At the HSE06 with spin–orbit coupling level, electrons in CaPdSeO6 in P312 shows a maximum power factor divided by relaxation time at 300 K of 15 ×10¹⁰ W/(m K² s), a maximum power factor divided by relaxation time at 600 K of 27 ×10¹⁰ W/(m K² s) and a maximum power factor divided by relaxation time at 900 K of 30 ×10¹⁰ W/(m K² s).
At the r2SCAN with spin–orbit coupling level, electrons in Cu2HgGeSeS3 in Cm (remark: The undoped crystal's own electrons and holes change the coefficient by 10 μV/K or more up to 10¹⁸ per cm³ at 600 K and up to 10¹⁹ at 900 K, and the second set's often at heavier doping and lower temperature too. Those values hang on the gap, and on giving electrons and holes the same relaxation time. r2SCAN usually makes a gap too narrow. HSE06 gives these bands a gap of 0.95 eV) shows a maximum power factor divided by relaxation time at 300 K of 2.7 ×10¹⁰ W/(m K² s), a maximum power factor divided by relaxation time at 600 K of 9.8 ×10¹⁰ W/(m K² s) and a maximum power factor divided by relaxation time at 900 K of 20 ×10¹⁰ W/(m K² s).
At the r2SCAN with spin–orbit coupling level, free holes in tetragonal TmMgSn in I4/mmm (remark: The undoped crystal's own electrons and holes change the coefficient by 10 μV/K or more up to 10²⁰ per cm³ at 300 K, up to 10²¹ at 600 K and up to 10²¹ at 900 K, and the second set's often at heavier doping and lower temperature too. Those values hang on the overlap, and on giving electrons and holes the same relaxation time. r2SCAN can close a real gap. In the DFT code and without spin-orbit coupling, HSE06 gives these bands no gap) shows a maximum power factor divided by relaxation time at 300 K of 0.56 ×10¹⁰ W/(m K² s), a maximum power factor divided by relaxation time at 600 K of 0.68 ×10¹⁰ W/(m K² s) and a maximum power factor divided by relaxation time at 900 K of 0.94 ×10¹⁰ W/(m K² s).
At the r2SCAN with spin–orbit coupling level, electron carriers in low-temperature monoclinic bismuth phosphate shows a maximum power factor divided by relaxation time at 300 K of 8.0 ×10¹⁰ W/(m K² s), a maximum power factor divided by relaxation time at 600 K of 15 ×10¹⁰ W/(m K² s) and a maximum power factor divided by relaxation time at 900 K of 18 ×10¹⁰ W/(m K² s).
According to HSE06 with spin–orbit coupling, free holes in monoclinic ScGa<sub>7</sub>N<sub>8</sub> in Cm has a maximum power factor divided by relaxation time at 300 K of 15 ×10¹⁰ W/(m K² s), a maximum power factor divided by relaxation time at 600 K of 40 ×10¹⁰ W/(m K² s) and a maximum power factor divided by relaxation time at 900 K of 54 ×10¹⁰ W/(m K² s).
At the r2SCAN with spin–orbit coupling level, free holes in monoclinic C<sub>8</sub>H<sub>10</sub>K<sub>2</sub>N<sub>2</sub>Zn in C2/c shows a maximum power factor divided by relaxation time at 300 K of 6.1 ×10¹⁰ W/(m K² s), a maximum power factor divided by relaxation time at 600 K of 7.9 ×10¹⁰ W/(m K² s) and a maximum power factor divided by relaxation time at 900 K of 8.4 ×10¹⁰ W/(m K² s).
According to HSE06 with spin–orbit coupling, free holes in rhombohedral Ag<sub>3</sub>Sc<sub>3</sub>TiS<sub>8</sub> in R-3m has a maximum power factor divided by relaxation time at 300 K of 27 ×10¹⁰ W/(m K² s), a maximum power factor divided by relaxation time at 600 K of 62 ×10¹⁰ W/(m K² s) and a maximum power factor divided by relaxation time at 900 K of 87 ×10¹⁰ W/(m K² s).
According to HSE06 with spin–orbit coupling, electron carriers in cubic RbMgBO<sub>3</sub> in P2<sub>1</sub>3 has a maximum power factor divided by relaxation time at 300 K of 2.9 ×10¹⁰ W/(m K² s), a maximum power factor divided by relaxation time at 600 K of 8.2 ×10¹⁰ W/(m K² s) and a maximum power factor divided by relaxation time at 900 K of 15 ×10¹⁰ W/(m K² s).
According to r2SCAN with spin–orbit coupling, holes in LaZnSbO in P4/nmm (remark: The undoped crystal's own electrons and holes change the coefficient by 10 μV/K or more up to 10¹⁹ per cm³ at 300 K, up to 10²⁰ at 600 K and up to 10²⁰ at 900 K, and the second set's often at heavier doping and lower temperature too. Those values, of which some even have their sign reversed, hang on the gap, and on giving electrons and holes the same relaxation time. r2SCAN can close a real gap. HSE06 gives these bands a gap of 0.36 eV) has a maximum S²σ/τ at 300 K for abs(S) ≥ 100 μV/K of 4.7 ×10¹⁰ W/(m K² s) and a maximum S²σ/τ at 600 K for abs(S) ≥ 100 μV/K of 24 ×10¹⁰ W/(m K² s).
At the HSE06 with spin–orbit coupling level, electron carriers in elpasolite Na<sub>2</sub>LiAlH<sub>6</sub> shows a maximum S²σ/τ at 300 K for abs(S) ≥ 100 μV/K of 24 ×10¹⁰ W/(m K² s).
According to r2SCAN with spin–orbit coupling, electron carriers in monoclinic Sr<sub>6</sub>Mg<sub>7</sub>H<sub>26</sub> in C2/m has a maximum power factor divided by relaxation time at 300 K of 8.6 ×10¹⁰ W/(m K² s), a maximum power factor divided by relaxation time at 600 K of 15 ×10¹⁰ W/(m K² s) and a maximum power factor divided by relaxation time at 900 K of 20 ×10¹⁰ W/(m K² s).
At the HSE06 with spin–orbit coupling level, free holes in rhombohedral CaMgIn<sub>4</sub>S<sub>8</sub> in R3m shows a maximum power factor divided by relaxation time at 300 K of 17 ×10¹⁰ W/(m K² s), a maximum power factor divided by relaxation time at 600 K of 30 ×10¹⁰ W/(m K² s) and a maximum power factor divided by relaxation time at 900 K of 37 ×10¹⁰ W/(m K² s).